DFT results

- GaRu<sub>3</sub>Mn<sub>3</sub>Ge in P-6m2: r²SCAN net spin moment 0.00 μB/atom
- β-NaFeO2-type lithium gallium disulfide: r²SCAN shear modulus of elasticity 24.2 GPa, E 62.0 GPa, Poisson ratio (ν) 0.28, crystallographic density D<sub>x</sub> 2.91 g/cm3, bulk modulus of elasticity 47.2 GPa, A^U 0.22; vs experiment: density = 2.94 g/cm³ (calculated X-ray density)
- AlZn<sub>2</sub>CuSe<sub>4</sub> in I-42m, holes: r2SCAN + SOC Seebeck coefficient (1e+18 cm⁻³ doping, 900 K) 763 μV/K, Seebeck coefficient (1e+19 cm⁻³ doping, 900 K) 566 μV/K, Seebeck coefficient (1e+20 cm⁻³ doping, 900 K) 371 μV/K, Seebeck coefficient (1e+21 cm⁻³ doping, 900 K) 193 μV/K
- Mn<sub>3</sub>CrBa<sub>2</sub>P<sub>4</sub> in P4<sub>2</sub>/mcm: HSE calculated energy gap 0.00 eV
- IrNiFeTi in Pmmm: r2SCAN + SOC orbital moment per Fe atom (M ∥ a) 0.071 μ_B, Fe orbital moment for magnetization along the b axis 0.075 μ_B
- Pt<sub>4</sub>Ni<sub>3</sub> in R3: r²SCAN average QTAIM atomic volume of Ni 10.3 Å^3, average QTAIM atomic volume of Pt 16.1 Å^3
- InNbTi in P6<sub>3</sub>/mmc: r²SCAN shear modulus of elasticity 65.9 GPa, E 171 GPa, Poisson ratio (ν) 0.29, crystallographic density D<sub>x</sub> 7.67 g/cm3, bulk modulus of elasticity 138 GPa, A^U 0.48
- HfHg<sub>3</sub>Se<sub>2</sub>Br<sub>6</sub> in P2<sub>1</sub>/c: CAM-B3LYP calculated energy gap 5.76 eV